Calculated properties

* orthorhombic AlNi5 (Pmmn, #59): r2SCAN (remark: another spin order may be lower) magnetic moment per formula unit 1.97 μB
* triclinic F2O23Si10Zn4 (P1, #1): r2SCAN magnetic moment per formula unit 0.00 μB
* monoclinic Co3MnNi3Pd (Pm, #6): PBEsol (remark: another spin order may be lower) magnetic moment per formula unit 10.34 μB
* orthorhombic MgRu2Se5 (Cmc2_1, #36): r2SCAN+rVV10 magnetic moment per formula unit 0.00 μB
* rhombohedral MgO12W6 (R-3, #148): r2SCAN magnetic moment per formula unit 0.00 μB
* trigonal Al51Ca4Cr7 (P-3m1, #164): r2SCAN magnetic moment per formula unit 0.00 μB
* tetragonal As4Li3V4 (P4mm, #99): r2SCAN magnetic moment per formula unit 0.00 μB
* Mn2GaSi (P4/mmm): HSE06 (remark: other calculations of this phase find no net moment) magnetic moment per formula unit 8.33 μB
* rhombohedral AlLi8 (R-3, #148): PBE magnetic moment per formula unit 0.00 μB
* MnFePtCo (Imm2): PBEsol magnetic moment per formula unit 0.00 μB
* CdP6ON10 (C2/m): r2SCAN+rVV10 magnetic moment per formula unit 0.00 μB
* melilite-type Ca2O7Si2Zn: r2SCAN magnetic moment per formula unit 0.00 μB